{"compound": "LaRhAl4Si2", "space_group": "P4/mmm", "system": "on the lattice of SrRhAl4Si2", "method": "PBEsol+DMFT", "electronic heat capacity coefficient γ [mJ/(mol K²)]": 5.480}
{"compound": "amorphous Ga0.35Sn0.33Zn0.32O1.505", "method": "r²SCAN+rVV10", "remark": "a learned potential made the glass", "vibrational entropy at 300 K [k_B per atom]": 2.48, "zero-point energy [meV/atom]": 66.6}
{"compound": "tetragonal strontium manganese hafnium oxide Sr2MnHfO6", "space_group": "I4/m", "method": "r²SCAN+U", "isochoric heat capacity (50 K) [J/(mol K)]": 35, "isochoric heat capacity (100 K) [J/(mol K)]": 92, "isochoric heat capacity (200 K) [J/(mol K)]": 163, "isochoric heat capacity (298 K) [J/(mol K)]": 198, "isochoric heat capacity (600 K) [J/(mol K)]": 233, "isochoric heat capacity (1000 K) [J/(mol K)]": 243}
{"compound": "cubic chromium aluminum germanide Cr6AlGe", "space_group": "Pm-3", "method": "PBEsol+DMFT", "electronic heat capacity coefficient γ [mJ/(mol K²)]": 19.144}